At the r²SCAN level, BaCaMg2Si2 (P-3m1) shows a Ba 5p orbital occupancy per atom of 6.0, an occupied Ba 5p band center relative to the Fermi level of -13.89 eV, a Si 3p orbital occupancy per atom of 4.4 and an occupied Si 3p band center relative to the Fermi level of -1.87 eV. According to r²SCAN+rVV10, C16H12FNO5S (P-1) has a N 2p orbital occupancy per atom of 3.5, a normalized first moment of the occupied N 2p projected density of states about the VBM of -2.94 eV, a S 3p orbital occupancy per atom of 1.5, a normalized first moment of the occupied S 3p projected density of states about the VBM of -7.05 eV, a F 2p orbital occupancy per atom of 5.2 and a normalized first moment of the occupied F 2p projected density of states about the VBM of -5.55 eV. At the r²SCAN level, MgNb3S6 (P6_322) shows a Nb 4d orbital occupancy per atom of 4.1, a S 3p orbital occupancy per atom of 4.6 and an occupied S 3p band center relative to the Fermi level of -3.62 eV. At the r²SCAN level, TmPdGa (Pnma) shows a Ga 4p orbital occupancy per atom of 2.4 and an occupied Ga 4p band center relative to the Fermi level of -2.61 eV. At the r²SCAN+rVV10 level, C12H8N4S (C2/c) shows a S 3p orbital occupancy per atom of 3.8 and a normalized first moment of the occupied S 3p projected density of states about the VBM of -3.42 eV. According to r²SCAN, BaHgPa2O7 (I-4m2) has a Pa 5f orbital occupancy per atom of 1.5, a normalized first moment of the occupied Pa 5f projected density of states about the VBM of -1.81 eV, an O 2p orbital occupancy per atom of 4.8 and a normalized first moment of the occupied O 2p projected density of states about the VBM of -1.98 eV. At the r²SCAN+rVV10 level, C7H15B10CoS2 (P-1) shows a Co 3d orbital occupancy per atom of 7.5, a normalized first moment of the occupied Co 3d projected density of states about the VBM of -1.89 eV, a B 2p orbital occupancy per atom of 2.3, a C 2p orbital occupancy per atom of 3.0, a H 1s orbital occupancy per atom of 0.8 and a normalized first moment of the occupied H 1s projected density of states about the VBM of -4.73 eV. According to r²SCAN+rVV10, AgGaSe2 (P-4m2) has an Ag 4d orbital occupancy per atom of 9.8, a normalized first moment of the occupied Ag 4d projected density of states about the VBM of -3.54 eV, a Ga 4s orbital occupancy per atom of 1.0, a normalized first moment of the occupied Ga 4s projected density of states about the VBM of -7.77 eV, a Ga 4p orbital occupancy per atom of 1.7 and a Se 4p orbital occupancy per atom of 4.6. At the r²SCAN level, Ti5VGa2 (P-4m2) shows a Ga 4p orbital occupancy per atom of 2.8 and an occupied Ga 4p band center relative to the Fermi level of -2.57 eV. At the r²SCAN level, Ca2LaMg (P4mm) shows a La 5d orbital occupancy per atom of 2.8, an occupied La 5d band center relative to the Fermi level of -0.92 eV, a La 4f orbital occupancy per atom of 0.1 and an occupied La 4f band center relative to the Fermi level of -0.56 eV. At the r²SCAN+U level, CaLaCoNbO6 (Pc) shows a La 5d orbital occupancy per atom of 1.2, a normalized first moment of the occupied La 5d projected density of states about the VBM of -3.38 eV, a La 4f orbital occupancy per atom of 0.2, a normalized first moment of the occupied La 4f projected density of states about the VBM of -2.31 eV, a Co 3d orbital occupancy per atom of 7.2 and a normalized first moment of the occupied Co 3d projected density of states about the VBM of -2.49 eV. At the r²SCAN level, Ca2LaAu2 (P4/mbm) shows a La 5d orbital occupancy per atom of 2.7, an occupied La 5d band center relative to the Fermi level of -1.61 eV, a La 4f orbital occupancy per atom of 0.1, an occupied La 4f band center relative to the Fermi level of -2.30 eV, an Au 5d orbital occupancy per atom of 9.7 and an occupied Au 5d band center relative to the Fermi level of -4.81 eV. At the r²SCAN level, K6SnF12 (R-3) shows a F 2p orbital occupancy per atom of 5.6 and an occupied F 2p band center relative to the Fermi level of -2.40 eV. At the r²SCAN level, Ca3Ag8Ga3 (Immm) shows an Ag 4d orbital occupancy per atom of 9.8, an occupied Ag 4d band center relative to the Fermi level of -5.07 eV, a Ga 4s orbital occupancy per atom of 1.5, an occupied Ga 4s band center relative to the Fermi level of -6.17 eV, a Ga 4p orbital occupancy per atom of 2.6 and an occupied Ga 4p band center relative to the Fermi level of -2.97 eV. At the r²SCAN level, Cs2Al2Sb2O7 (P-3m1) shows a Cs 5p orbital occupancy per atom of 5.9, a normalized first moment of the occupied Cs 5p projected density of states about the VBM of -6.56 eV, an Al 3p orbital occupancy per atom of 0.7, a normalized first moment of the occupied Al 3p projected density of states about the VBM of -3.01 eV, a Sb 5s orbital occupancy per atom of 1.4 and a normalized first moment of the occupied Sb 5s projected density of states about the VBM of -5.56 eV. At the r²SCAN+rVV10 level, CaLaAuSe3 (P2_1/m) shows a La 5d orbital occupancy per atom of 1.9, a La 4f orbital occupancy per atom of 0.2, a normalized first moment of the occupied La 4f projected density of states about the VBM of -1.91 eV, an Au 5d orbital occupancy per atom of 9.6, a normalized first moment of the occupied Au 5d projected density of states about the VBM of -4.14 eV and a Se 4p orbital occupancy per atom of 4.8. At the r²SCAN level, Zr2PdSb (P2_1/m) shows a Zr 4d orbital occupancy per atom of 3.1, an occupied Zr 4d band center relative to the Fermi level of -2.04 eV, a Pd 4d orbital occupancy per atom of 9.1, an occupied Pd 4d band center relative to the Fermi level of -3.94 eV, a Sb 5s orbital occupancy per atom of 1.5 and an occupied Sb 5s band center relative to the Fermi level of -10.43 eV. At the r²SCAN level, V5Cr4Pd (P4/mmm) shows a V 3d orbital occupancy per atom of 3.9, an occupied V 3d band center relative to the Fermi level of -1.68 eV, a Cr 3d orbital occupancy per atom of 5.2, an occupied Cr 3d band center relative to the Fermi level of -1.71 eV, a Pd 4d orbital occupancy per atom of 9.2 and an occupied Pd 4d band center relative to the Fermi level of -4.08 eV. At the r²SCAN level, YNbSn (P4/nmm) shows an Y 4d orbital occupancy per atom of 2.1, an occupied Y 4d band center relative to the Fermi level of -1.77 eV, a Nb 4d orbital occupancy per atom of 4.3, an occupied Nb 4d band center relative to the Fermi level of -1.65 eV, a Sn 5s orbital occupancy per atom of 1.3 and an occupied Sn 5s band center relative to the Fermi level of -7.80 eV. According to r²SCAN, KLi2As (Pmmn) has a K 3p orbital occupancy per atom of 6.0, a normalized first moment of the occupied K 3p projected density of states about the VBM of -14.82 eV, an As 4s orbital occupancy per atom of 1.7, a normalized first moment of the occupied As 4s projected density of states about the VBM of -9.34 eV, an As 4p orbital occupancy per atom of 4.9 and a normalized first moment of the occupied As 4p projected density of states about the VBM of -1.22 eV. According to r²SCAN, CaRu2GeAs (I4mm) has a Ru 4d orbital occupancy per atom of 7.6, an occupied Ru 4d band center relative to the Fermi level of -2.29 eV, a Ge 4s orbital occupancy per atom of 1.4, an occupied Ge 4s band center relative to the Fermi level of -9.08 eV, a Ge 4p orbital occupancy per atom of 2.9 and an occupied Ge 4p band center relative to the Fermi level of -3.53 eV. According to r²SCAN+rVV10, Cs5Rb2OCl (Cmc2_1) has a Cl 3p orbital occupancy per atom of 5.8 and an occupied Cl 3p band center relative to the Fermi level of -5.13 eV. According to r²SCAN, Ca5FePb3 (P63/mcm) has a Fe 3d orbital occupancy per atom of 6.6, an occupied Fe 3d band center relative to the Fermi level of -2.89 eV, a Pb 6s orbital occupancy per atom of 1.8, an occupied Pb 6s band center relative to the Fermi level of -8.37 eV, a Pb 6p orbital occupancy per atom of 4.0 and an occupied Pb 6p band center relative to the Fermi level of -1.44 eV. According to r²SCAN+rVV10, CsBi3Se5 (Pnma) has a Cs 5p orbital occupancy per atom of 6.0, a normalized first moment of the occupied Cs 5p projected density of states about the VBM of -8.07 eV, a Bi 6s orbital occupancy per atom of 2.0, a normalized first moment of the occupied Bi 6s projected density of states about the VBM of -10.06 eV, a Bi 6p orbital occupancy per atom of 2.3 and a Se 4p orbital occupancy per atom of 4.7.